First-principles data

Sr7NiSn8O24 (Pm)
functional: r²SCANh
cell volume V (40 atoms): 524.8 Å³

ZrBr3 (P63/mcm)
functional: r²SCAN+rVV10
cell volume V: 244.6 Å³
number of atoms in the cell: 8